When a vacancy–gallium defect pair (v$_{\mathrm{As}}$–Ga$_{\mathrm{As}}$) in zinc-blende gallium arsenide is calculated with HSE06 (remark: Ga_As–v_As(-3) can rearrange into a lower defect; Ga_As–v_As can rearrange into a lower defect), the net spin magnetic moment m$_{s}$ at defect charge -3 is 0 μ_B.
When Hf2MoCu (Fm-3m) (on the lattice of Hf2MoPd) is calculated with r2SCAN, the near-Fermi-level density of states (DOS, window half-width ≈ 0.2 eV) is 0.675 states/eV per atom and the average electron speed at the Fermi level is 4.249 10⁵ m/s.
We ran r2SCAN on orthorhombic SrTeO$_{4}$ (strontium tellurate) (Pbcn, no. 60) (at 300 K) and found that its phonon frequency below which 50% of the heat is carried is 48 1/cm and its phonon frequency below which 90% of the heat is carried is 191 1/cm.
We ran r2SCAN+rVV10 on Ba2S (P4/nmm) and found that its Ba–S nearest-neighbor distance is 3.13 Å.
We ran r2SCAN+rVV10 on orthorhombic Ba$_{2}$GeN (Pnma, no. 62) (remark: metallic, and in good metals electrons carry most of the heat) and found that its ratio of bulk modulus to shear modulus is 1.80, its P-wave velocity V$_{P}$ is 3.54 km s⁻¹, its speed of sound (transverse waves) is 2.00 km s⁻¹, its average elastic wave velocity v$_{m}$ is 2.22 km s⁻¹, its T$_{Debye}$ is 219 K and its κ$_{min}$ is 0.46 W/(m·K).
We ran HSE06 + spin-orbit coupling on n-type conduction in tetragonal TiSb$_{2}$ (titanium diantimonide) (I4/mcm, no. 140) and found that its thermopower S with 1e+18 carriers/cm³ at 600 K is -31 μV K⁻¹, its thermopower S with 1e+19 carriers/cm³ at 600 K is -31 μV K⁻¹, its thermopower S with 1e+20 carriers/cm³ at 600 K is -33 μV K⁻¹ and its thermopower S with 1e+21 carriers/cm³ at 600 K is -42 μV K⁻¹.
When monoclinic K$_{3}$HoBi$_{2}$Se$_{6}$ (C2/m, no. 12) is calculated with r2SCAN+rVV10, the K 3p electron count per atom (filled states) is 6.0, the barycentre of the filled part of the K 3p band referenced to the valence band edge E$_{v}$ is -13.25 eV, the Ho 5d electron count per atom (filled states) is 1.8, the Bi 6s electron count per atom (filled states) is 2.0, the barycentre of the filled part of the Bi 6s band referenced to the valence band edge E$_{v}$ is -9.72 eV and the Bi 6p electron count per atom (filled states) is 2.2.
We ran r2SCAN+rVV10 on silicon boron oxynitride glass (B/(Si+B) = 0.05, N/(N+O) = 0.2) (remark: a learned potential made the glass; the cells have voids) and found that its longitudinal sound speed c$_{L}$ is 6.55 km s⁻¹ and its shear-wave velocity V$_{S}$ is 3.92 km s⁻¹.
When electrons in Ca2Pd(PO4)2 (C2/m) is calculated with HSE06 + spin-orbit coupling, the thermopower S with 1e+18 carriers/cm³ at 600 K is -766 μV K⁻¹, the thermopower S with 1e+19 carriers/cm³ at 600 K is -568 μV K⁻¹, the thermopower S with 1e+20 carriers/cm³ at 600 K is -369 μV K⁻¹ and the thermopower S with 1e+21 carriers/cm³ at 600 K is -162 μV K⁻¹.
We ran r2SCAN+U+rVV10 on CsMgTiI6 (#5) and found that its abs(m$_{spin}$) on Ti (SOC) is 0.96 μ_B and its net μ$_{spin}$ (SOC) is 1.00 μB per formula unit.
When dittmarite-type KMgPO$_{4}$·H$_{2}$O is calculated with r2SCAN, the electron mass parallel to the a-axis is 0.47 m₀, the electron effective mass m$_{e}$* along the c direction is 0.48 m₀ and the electron effective mass along [010] is 0.50 m₀.
When n-type conduction in tetragonal AgSnSeF (P4/nmm, no. 129) is calculated with r2SCAN + spin-orbit coupling (remark: The undoped crystal's own electrons and holes change the coefficient by 10 μV/K or more up to 10¹⁸ per cm³ at 900 K, and the second set's often at heavier doping and lower temperature too. Those values hang on the gap, and on giving electrons and holes the same relaxation time. r2SCAN usually makes a gap too narrow. HSE06 gives these bands a gap of 1.60 eV), the thermopower S with 1e+18 carriers/cm³ at room temperature is -545 μV K⁻¹, the thermopower S with 1e+19 carriers/cm³ at room temperature is -356 μV K⁻¹, the thermopower S with 1e+20 carriers/cm³ at room temperature is -208 μV K⁻¹ and the thermopower S with 1e+21 carriers/cm³ at room temperature is -71 μV K⁻¹.
When antiperovskite Sr$_{3}$GeO (Pnma, no. 62) (-2.4% uniaxial strain along [010]) is calculated with r2SCAN, the maximum first-shell bond length around strontium is 2.580 Å and the mean strain normal to the load axis is 0.502 %.
When tetragonal Mg$_{2}$NiIn (P4/mmm, no. 123) is calculated with r2SCAN, the hyperbolic spectral bandwidth Δ(ħω) is 0.00 eV and the avg. Im ε$_{inter}$ for λ from 800 to 2500 nm is 49.
We ran PBEsol on monoclinic PdTe$_{5}$ (P2/m, no. 10) and found that its lowest zone-centre optic mode frequency (negative when imaginary) is 64.22 1/cm.
When tetragonal La$_{2}$AgIn (P4/mmm, no. 123) is calculated with r2SCAN, the elastic stiffness constant C$_{11}$ is 63.4 GPa, the elastic stiffness constant C$_{12}$ is 41.3 GPa, the elastic stiffness constant C$_{13}$ is 47.5 GPa, the elastic stiffness constant C$_{33}$ is 67.9 GPa, the elastic stiffness constant C$_{44}$ is 26.7 GPa and the elastic stiffness constant C$_{66}$ is 30.1 GPa.